Computed values

CsHf10RhZn3Bi4 [No. 99]
functional: r²SCAN+rVV10
unit cell volume: 463.2 Å³
number of formula units Z: 1

SrTiO3 [No. 74]
functional: PET-OMat-S (machine-learned potential)
conventional cell volume: 244.8 Å³
number of formula units Z: 4

KMgBi [P4/nmm]
functional: MS2
cell volume V (6 atoms): 202.2 Å³

cubic YHO [No. 216]
functional: r²SCAN
conventional cell volume (12 atoms): 146.9 Å³
volume per atom: 12.24 Å³

ordered ZnSe0.5Te0.5 [No. 160]
functional: Stillinger-Weber (force field)
unit cell volume (hexagonal axes): 307.7 Å³
number of atoms in the cell: 12

sursassite (Mn2Al3Si3O11(OH)3)
functional: HSE
cell volume V (Z = 2): 456.0 Å³
volume per atom: 9.120 Å³

CoNiCu5 [No. 15]
functional: EAM (force field)
volume of the unit cell (28 atoms): 324.7 Å³

ordered Hg0.5Cd0.5Se [No. 156]
functional: PET-MAD-S 1.6 (machine-learned potential)
unit-cell volume (4 atoms): 117.3 Å³